DFT results

face-centered cubic Al(111) on a cubic BAs(110) substrate by r2SCAN+rVV10 (remark: this method failed a lab check: work of separation) => work of separation 1.29 J/m^2
WK2O3S (C2/m) by r2SCAN meta-GGA => mean Bader charge on potassium atoms 0.87 e, mean Bader charge on tungsten atoms 2.66 e, mean Bader charge on oxygen atoms -1.11 e, mean Bader charge on sulfur atoms -1.06 e
Ru4Ag4O13 (R-3m) by r2SCAN meta-GGA (remark: the magnetic order is undecided) => maximum atomic magnetic moment μ_max 1.31 μ_B, magnetization 0.18 T, abs(P(E_F)) 93 %, min(E_non-FM) − E_FM -39 meV per magnetic atom
Cr2MgBaO8 (P-3m1) by r2SCAN meta-GGA => pressure coefficient of the band gap dE_g/dP 4.4 meV/GPa, calculated ∂E_g/∂(ln V) -0.28 eV, calculated hydrostatic deformation potential of the lowest direct gap (dE/d ln V) -0.28 eV, bulk modulus −V(∂P/∂V) 63.1 GPa
AlLa2Ge (Amm2) by r2SCAN meta-GGA => lowest zone-center optical phonon frequency (negative if imaginary) 89.03 cm⁻¹
LaNiCuAl (R3m), (10-14) surface, ending in Cu over LaAl by r2SCAN meta-GGA => vacuum work function 3.3 eV
AuAgRb4Sb2 (C2/m) by r2SCAN+rVV10 => E(VB) − E(VB−1) 0.14 eV
Pd8TiSb2 (C2/m) by r2SCAN meta-GGA => reflectivity (450 nm) 58 %, reflectivity (550 nm) 59 %, reflectivity (633 nm) 59 %, reflectivity (650 nm) 58 %
ordered Si0.5Ge0.5 (P-6m2) by DFT-LDA (remark: doubtful: it includes the strain energy of another functional's geometry) => relative energy vs. the sphalerite-type polymorph 8.82 meV/atom
Zr4SiCdC2 (P-6m2) by r2SCAN meta-GGA => E_form -0.8 eV per atom
Cu3Sc3GeSi2 (P-62m) by r2SCAN meta-GGA => (ρλ)_max (worst transport axis) 66.0 ×10⁻¹⁶ Ω m²
TiCaCsF6 (C2/m) by r2SCAN+U shifted to the HSE06 gap => energy at which direct absorption first reaches 1 per micrometre 3.37 eV, calculated optical absorption onset relative to E_g 0.05 eV, energy at which direct absorption first reaches 10 per micrometre 3.39 eV, linear absorption coefficient (direct transitions, 589 nm) 0.00 per μm, η_max of an ideal 0.5 μm thick solar cell (direct transitions only) 0.9 %
Bi2Pt7RhSb2 (I4/mmm) by r2SCAN meta-GGA => magnitude of the spin contribution to the rhodium magnetic moment in the presence of SOC 1.03 μ_B
InZnON (Pmc21) by r2SCAN meta-GGA (remark: without LO-TO splitting) => highest phonon wavenumber at q = 0 (without LO–TO splitting) 610 cm⁻¹
ordered Sr0.5Ca1.5Ga (P4mm) by DFT (PBEsol) => single-crystal elastic constant C44 20.99 GPa, isotropically averaged Drude plasma energy 3.951 eV, basal-plane Drude plasma energy ħω_p 4.095 eV, c-axis Drude plasma frequency 3.647 eV, orientation-averaged ρλ product 16.83 10⁻¹⁶ Ω m², product of resistivity and electron mean free path in the ab plane 17.01 10⁻¹⁶ Ω m²
amorphous AlN, S on N's site, mean over sites by HSE06 hybrid DFT (remark: this method missed its lab check in oxides; a learned potential made the glass; only 1 of 6 sites gave a value) => vertical CTL (+2 → +1) vs. VBM 0.82 eV, E_c − E_vert(+2→+1) 2.65 eV